First-principles data

ordered Zn0.25Cd0.75Te (space group Pm-3m); HSE; cell volume 216.6 Å³; number of atoms in the cell 8; volume per atom 27.07 Å³
TiAg4Al (space group Cmmm); r2SCAN+SOC; cell volume 197.9 Å³; number of formula units Z 2; volume per atom 16.49 Å³
Zr2PdIn (space group P4/mmm); r2SCAN+D3(BJ); cell volume (4 atoms) 78.79 Å³
GeS (space group Cmcm); r2SCAN+D4; cell volume 193.4 Å³; number of formula units Z 4
Al8Co16Mn7Y (space group Fm-3m); r²SCAN; cell volume 1537 Å³; number of formula units Z 4
NiPtGe3 (space group P3m1); GGA-PBEsol; cell volume (5 atoms) 80.40 Å³; volume per atom 16.08 Å³
PdNiInSn (space group P4mm); SevenNet-0 (machine-learned potential); cell volume (Z = 1) 73.11 Å³
CaPS3 (space group C2/m); r2SCAN+D3(BJ); cell volume 481.0 Å³; number of formula units Z 4
WRu4Ga3 (space group R-3m); r²SCAN; cell volume (hexagonal axes, 24 atoms) 332.4 Å³; volume per atom 13.85 Å³
W3TiCN3 (space group P3m1); GGA-PBE; cell volume 82.65 Å³; number of atoms in the cell 8; volume per atom 10.33 Å³
zinc-blende ZnS (space group F-43m); PET-OMat-S (machine-learned potential); cell volume 161.6 Å³; number of atoms in the cell 8
GaVCSn (space group P3m1); GGA-PBE; cell volume 69.21 Å³; number of atoms in the cell 4
ordered Sr0.5Ca0.5PbO3 (space group P4/mmm); SevenNet-0 (machine-learned potential); cell volume 155.1 Å³; number of atoms in the cell 10
BiSr4Te2Br (space group I4/mmm); PET-OMat-S (machine-learned potential); cell volume 608.8 Å³; number of formula units Z 2
YCu4Zn2 (space group I4/mmm); LDA; cell volume 188.4 Å³; number of atoms in the cell 14
La4Ga2Si3Ge3 (space group C2); r2SCAN+SOC; cell volume 550.8 Å³; number of formula units Z 2; volume per atom 22.95 Å³
InCaO2Cl (space group C2/m); MACE-MPA-0+D3(BJ) (machine-learned potential); cell volume 364.3 Å³; number of atoms in the cell 20
TaMnMg4N6 (space group C2/m); r²SCAN; cell volume (Z = 4) 477.1 Å³; volume per atom 9.940 Å³
Ac2Ge2F (space group Cmcm); r²SCAN; cell volume (20 atoms) 514.2 Å³
AuMg3N (space group Pm-3m); TM; cell volume (Z = 1) 75.00 Å³
CuSiO3 (space group Pmma); r2SCAN+D3(BJ) (remark: not the ground state); cell volume 112.1 Å³; number of formula units Z 2
Sc4As2SbSe (space group P2/m); GGA-PBEsol; cell volume (8 atoms) 168.0 Å³; volume per atom 21.00 Å³
Al3SbAs2 (space group P-3m1); r²SCAN; cell volume (Z = 1) 119.6 Å³
Cu2CaSi (space group R-3m); HSE12s; cell volume (hexagonal axes, 12 atoms) 220.3 Å³